- cubic Mg₃InSe₄ (P4̄3m, no. 215): r2SCAN+rVV10 wavelength (dip in reflectance) 660 nm, reflectance (dip in reflectance) 11 %
- tetragonal YSc₂MgC (P4/mmm, no. 123): DFT-r2SCAN wavelength (dip in reflectance) 420 nm, reflectance (dip in reflectance) 42 %
- cubic Sc₃Ni₂₀B₆ (Fm3̄m, no. 225): DFT-r2SCAN wavelength (dip in reflectance) 440 nm, reflectance (dip in reflectance) 46 %
- orthorhombic Ba₄Ag₃Ga (Pmm2, no. 25): DFT-r2SCAN wavelength (dip in reflectance) 440 nm, reflectance (dip in reflectance) 36 %
- ThRh2Si2 (I4/mmm): DFT-r2SCAN wavelength (dip in reflectance) 480 nm, reflectance (dip in reflectance) 42 %
- tetragonal Sc₃Ru₄Ga (P4/mmm, no. 123): DFT-r2SCAN wavelength (dip in reflectance) 570 nm, reflectance (dip in reflectance) 35 %
- Zr3Co2Rh (P4/mmm): DFT-r2SCAN wavelength (dip in reflectance) 490 nm, reflectance (dip in reflectance) 44 %
- tetragonal Ba₂IrPdN (P4/mmm, no. 123): r2SCAN+rVV10 wavelength (dip in reflectance) 720 nm, reflectance (dip in reflectance) 44 %
- Hf2Se3 (C2/m): DFT-r2SCAN wavelength (dip in reflectance) 490 nm, reflectance (dip in reflectance) 21 %
- monoclinic RhPt₂Ge₄ (C2/m, no. 12): DFT-r2SCAN wavelength (dip in reflectance) 420 nm, reflectance (dip in reflectance) 45 %
- Ti2Ga3Al3 (Pmmm): DFT-r2SCAN wavelength (dip in reflectance) 650 nm, reflectance (dip in reflectance) 44 %
- rhombohedral V₅Al₂C₃ (R3̄m, no. 166): DFT-r2SCAN wavelength (dip in reflectance) 530 nm, reflectance (dip in reflectance) 44 %
- tetragonal Hf₂ZrBi (P4/mmm, no. 123): DFT-r2SCAN wavelength (dip in reflectance) 400 nm, reflectance (dip in reflectance) 46 %
- monoclinic Ca₂InBiAs (P2₁/m, no. 11): r2SCAN+rVV10 wavelength (dip in reflectance) 470 nm, reflectance (dip in reflectance) 38 %
- tetragonal La₅PtAg₄ (P4/mmm, no. 123): DFT-r2SCAN wavelength (dip in reflectance) 610 nm, reflectance (dip in reflectance) 46 %
- tetragonal ordered Sr₁.₅Ca₀.₅Mg (P4/mmm, no. 123): DFT-r2SCAN wavelength (dip in reflectance) 570 nm, reflectance (dip in reflectance) 47 %
- La3Mg3Pd2In (P-62m): DFT-r2SCAN wavelength (dip in reflectance) 400 nm, reflectance (dip in reflectance) 46 %
- PrNi2 (Fd-3m): DFT-r2SCAN wavelength (dip in reflectance) 670 nm, reflectance (dip in reflectance) 57 %
- Sr2Ag3Sn (Cm): DFT-r2SCAN wavelength (dip in reflectance) 660 nm, reflectance (dip in reflectance) 53 %
- orthorhombic Ba₃Pd₄Si₄ (Immm, no. 71): DFT-r2SCAN wavelength (dip in reflectance) 420 nm, reflectance (dip in reflectance) 28 %
- monoclinic Sc₂Pd₃Au₄ (C2/m, no. 12): DFT-r2SCAN wavelength (dip in reflectance) 580 nm, reflectance (dip in reflectance) 47 %
- tetragonal Mn₂CoPd (P4/mmm, no. 123): DFT-r2SCAN wavelength (dip in reflectance) 530 nm, reflectance (dip in reflectance) 44 %
- tetragonal TiNbFe₂ (P4/mmm, no. 123): DFT-r2SCAN wavelength (dip in reflectance) 460 nm, reflectance (dip in reflectance) 51 %
- trigonal AgAuNb₂Se₄ (P3̄m1, no. 164): DFT-r2SCAN wavelength (dip in reflectance) 510 nm, reflectance (dip in reflectance) 30 %
- orthorhombic Y₄CTe₃ (Cmmm, no. 65): r2SCAN+rVV10 wavelength (dip in reflectance) 440 nm, reflectance (dip in reflectance) 26 %
- tetragonal Ba₂RhPtGe (P4/nmm, no. 129): DFT-r2SCAN wavelength (dip in reflectance) 550 nm, reflectance (dip in reflectance) 33 %
- tetragonal ThPSe (P4/nmm, no. 129): DFT-r2SCAN wavelength (dip in reflectance) 620 nm, reflectance (dip in reflectance) 22 %
- HfZrCuZn (F-43m): DFT-r2SCAN wavelength (dip in reflectance) 420 nm, reflectance (dip in reflectance) 42 %
- tetragonal Y₂MgSnC (P4/mmm, no. 123): DFT-r2SCAN wavelength (dip in reflectance) 460 nm, reflectance (dip in reflectance) 43 %
- monoclinic Ta₂Ga₃ (C2/m, no. 12): DFT-r2SCAN wavelength (dip in reflectance) 410 nm, reflectance (dip in reflectance) 48 %
- L12 MgAg₃ (Pm3̄m, no. 221): DFT-r2SCAN wavelength (dip in reflectance) 480 nm, reflectance (dip in reflectance) 50 %
- rhombohedral Sc₂Ag₂Zn₁₅ (R3̄m, no. 166): DFT-r2SCAN wavelength (dip in reflectance) 570 nm, reflectance (dip in reflectance) 53 %